We ran r²SCAN on antiperovskite Mn3CuN (110) (Pm-3m, #221) (terminated by a half layer of Mn, with MnCuN beneath) and found that its moment within spheres of topmost atoms (Mn) is 3.80 μB.
When LiThNSe (R-3m, #166) is calculated with r2SCAN shifted to the HSE06 gap, the refractive index at 589 nm (across c) is 2.54 and the refractive index at 589 nm (along c) is 2.57.
We ran r²SCAN on CaH2P2O7 (C2/c, #15) (T = 300 K) and found that its median free path (heat carriers) is 25 nm and its median speed (heat carriers) is 3.2 km/s.
We ran r²SCAN on Zr2V3Cr (R-3m) and found that its volume is 16.1 Å³/atom.
We ran r2SCAN+rVV10 on AlAtBr6 (P21, #4) and found that its field gradient Vzz (Al) is -1.68 ×10²¹ V/m², its field gradient's asymmetry (Al) is 0.73, its quadrupole coupling size (Al) is 5.97 MHz, its highest NQR line (Al) is 1.65 MHz, its field gradient Vzz (At) is -357 ×10²¹ V/m² and its field gradient's asymmetry (At) is 0.07.
We ran HSE on Gd2Ti4O11 (C2/c, #15) and found that its computed least direct gap is 4.88 eV.
We ran HSE on CdHgZn2Se4 (Cm, #8) (remark: without LO-TO splitting) and found that its highest zone-center phonon is 205 cm-1.
When Sc3Ru2Ir (P4/mmm) is calculated with r²SCAN, the shear modulus is 69.1 GPa, the Young's modulus is 181 GPa, the Poisson ratio is 0.31, the density is 8.96 g/cm³, the hydrostatic bulk modulus is 161 GPa and the universal anisotropy index is 0.21.
When Pr3Si2S8I (C2/c) is calculated with r²SCAN, the highest phonon frequency is 578 cm-1, the highest longitudinal phonon frequency at gamma is 578 cm-1, the mean phonon frequency is 226 cm-1, the Debye temperature of the mean phonon frequency is 434 K, the widest phonon gap is 103 cm-1 and the zero point energy is 42.1 meV/atom.
When SrAg6O4 (Pnna) is calculated with r²SCAN, the nearest neighbours (Ag–O) is 2.07 Å and the nearest neighbours (Sr–O) is 2.45 Å.
When RaMnF5 (P212121) is calculated with r2SCAN+U, the energy above hull is 0.0 meV/atom, the density is 5.93 g/cm³ and the formation energy with spin-orbit coupling is -3.426 eV/atom.
We ran HSE03 on Y3LiAl3Ge2 (P-62m, #189) and found that its volume is 20.0 Å³/atom.
We ran r²SCAN on LaRuAl4 (Pmma, #51) and found that its states at the Fermi level per eV per atom of its element (La 5d) is 0.44, its states at the Fermi level per eV per atom of its element (La 4f) is 0.079, its states at the Fermi level per eV per atom of its element (Ru 4d) is 0.55 and its states at the Fermi level per eV per atom of its element (Al 3p) is 0.27.
When Cr3Se2S2 (C2/m, #12) is calculated with r²SCAN (remark: metallic, and in good metals electrons carry most of the heat), the bulk over shear modulus is 2.00, the longitudinal sound speed is 5.20 km/s, the transverse sound speed is 2.85 km/s, the mean sound speed is 3.18 km/s, the Debye temperature is 358 K and the minimum lattice thermal conductivity is 0.87 W/(m K).
When ordered In0.25Al0.75P (Amm2, #38) (-2% (100) biaxial strain) is calculated with GGA-PBEsol (remark: without LO-TO splitting), the highest zone-center phonon is 451 cm-1.
In the lab, Rb2FeF5 (Pnma) shows an ordered moment of 3.4 μB (for Fe, extrapolated to low temperature, non-collinear, neutron diffraction). We ran HSE on Rb2FeF5 (Pnma, #62) and found that its sizes of the largest moments within atomic spheres (Fe) is 4.06 μB and its sizes of the largest moments within atomic spheres (F) is 0.12 μB.
We ran HSE on Nb replacing Hf (Nb(Hf)) in non-crystalline Hf33.33O66.67 (remark: this method failed its lab check; a learned potential made the glass) and found that its standard deviation over sites of the transition level above valence band (+1/0) is 0.18 eV and its standard deviation over sites of the transition level above valence band (0/-1) is 0.18 eV.
We ran HSEsol on DyPdBi (F-43m) (remark: not the ground state) and found that its lowest optical phonon at the zone centre (negative if imaginary) is 125.2 cm⁻¹.
When BaSc2S4 (Cmcm, #63) (T = 600 K) is calculated with r²SCAN, the frequency below which heat is carried in 100 nm grains (50%) is 73 cm-1 and the frequency below which heat is carried in 100 nm grains (90%) is 214 cm-1.
We ran r2SCAN+rVV10 on La4AsSe3 (Cmmm, #65) and found that its mean Bader basin volume (La) is 23.4 Å³, its mean Bader basin volume (As) is 34.4 Å³ and its mean Bader basin volume (Se) is 33.2 Å³.
We ran r2SCAN+rVV10 with HSE06 band edges on P-3m1 ZrSe2(0001) on R-3m Sb2Te3(0001) and found that its valence offset (film less substrate) is -0.508 eV and its conduction offset (film less substrate) is 0.126 eV.
We ran r²SCAN on NbNiIn (F-43m) and found that its shear modulus is 74.1 GPa, its Young's modulus is 191 GPa, its Poisson ratio is 0.29, its density is 8.36 g/cm³, its hydrostatic bulk modulus is 150 GPa and its universal anisotropy index is 0.15.
When the (001) surface of Pd2Al (Pnma) (7.8 Å film) is calculated with GGA-PBEsol, the computed band gap is 0.00 eV.
When Gd2AgZn (110) (P4/mmm, #123) (d_slab = 7.6 Å) is calculated with HISS, the computed band gap is 0.00 eV.